| Compound | Space group | System | Theory | Remark | Result |
|---|---|---|---|---|---|
| trigonal PbAs<sub>2</sub>O<sub>6</sub> | P-31m, No. 162 | missing O atom (V<sub>O</sub>) | r2SCAN with HSE06 band edges | further charges may be stable | zero-phonon transition energy for electron capture by the q = +1 defect 2.03 eV; lattice reorganization energy λ (e⁻ capture, initial q = +1) 1.23 eV; average phonon energy ⟨ħω⟩ for electron trapping at a defect of charge +1 59 meV; classical electron capture barrier for charge state +1 0.13 eV; luminescence peak if a centre of charge +1 captures an electron radiatively 0.80 eV; PL band width W(300 K) for electron capture by the +1 state 0.70 eV |
| orthorhombic BiMgGaS<sub>4</sub> | Imma, No. 74 | - | DFT-r2SCAN | - | linear pressure coefficient of E<sub>g</sub> 12.9 meV/GPa; calculated volume deformation potential of the band gap a<sub>V</sub> -0.94 eV; calculated V(∂E<sub>g</sub>^dir/∂V) -3.30 eV; modulus of hydrostatic compression 72.6 GPa |
| MoRu | P-6m2 | - | DFT-r2SCAN | - | lowest zone-centre optic mode frequency (negative when imaginary) 131.8 1/cm; ρ<sub>ab</sub> (phonon-limited, 300 K) 17.07 μΩ·cm; ρ<sub>ph</sub>(300 K) along c 19.62 μΩ·cm; λ 0.804; mean free path of electrons at room temperature 4.034 nm |
| rhombohedral K<sub>2</sub>TlAsCl<sub>6</sub> | R3, No. 146 | - | DFT-r2SCAN | - | unit-cell edge length a 7.554 Å; c lattice constant 19.02 Å |
| orthorhombic TiV<sub>2</sub>C<sub>3</sub> | Immm, No. 71 | - | DFT-r2SCAN | - | density 5.54 g cm⁻³; energy relative to the most stable decomposition products 50 meV atom⁻¹; crystal binding energy relative to isolated atoms 6.83 eV/atom; density of states at the Fermi energy 0.41 per eV per atom |
| tetragonal Ca<sub>4</sub>In<sub>3</sub>Ge | P4/mmm, No. 123 | - | DFT-r2SCAN | - | imaginary dielectric function ε<sub>2</sub> (interband only) at 0.5 eV 59; imaginary dielectric function ε<sub>2</sub> (interband only) at 0.75 eV 25; imaginary dielectric function ε<sub>2</sub> (interband only) at 1 eV 21; imaginary dielectric function ε<sub>2</sub> (interband only) at 1.25 eV 14; imaginary dielectric function ε<sub>2</sub> (interband only) at 1.5 eV 17; imaginary dielectric function ε<sub>2</sub> (interband only) at 2 eV 9.4 |
| tetragonal CaGeP | P4/nmm, No. 129 | - | DFT-r2SCAN | - | mean Bader basin volume V<sub>Bader</sub> of Ca 13.6 Å^3; mean Bader basin volume V<sub>Bader</sub> of Ge 23.4 Å^3; mean Bader basin volume V<sub>Bader</sub> of P 31.5 Å^3 |
| trigonal InNb<sub>6</sub>S<sub>8</sub> | P-3, No. 147 | - | DFT-r2SCAN | - | 15 component of the elastic stiffness tensor in Voigt notation -0.3 GPa |
| tetragonal ScAlPAs | I4<sub>1</sub>md, No. 109 | - | PET-MAD-S 1.6 (machine-learned potential) | - | V/N 18.7 Å³/atom |
| orthorhombic MgAuO<sub>2</sub> | Cmmm, No. 65 | - | DFT-r2SCAN | - | root-mean-square displacement of Mg along one axis at 298 K 0.083 Å; root-mean-square displacement of Au along one axis at 298 K 0.067 Å; root-mean-square displacement of O along one axis at 298 K 0.077 Å |
| kesterite Ag<sub>2</sub>ZnSnTe<sub>4</sub> | - | p-type carriers | HSE06 + spin-orbit coupling | - | highest power factor normalised by the relaxation time at room temperature 5.1 ×10¹⁰ W/(m K² s); highest power factor normalised by the relaxation time at 600 K 16 ×10¹⁰ W/(m K² s); highest power factor normalised by the relaxation time at 900 K 30 ×10¹⁰ W/(m K² s) |
| rhombohedral Sn<sub>2</sub>Ge<sub>2</sub>STe<sub>3</sub> | R3m, No. 160 | - | DFT-r2SCAN | - | unit-cell edge length a 4.232 Å; c lattice constant 44.35 Å; density 5.775 g cm⁻³; average nearest-neighbor distance ⟨d<sub>NN</sub>⟩ 2.848 Å |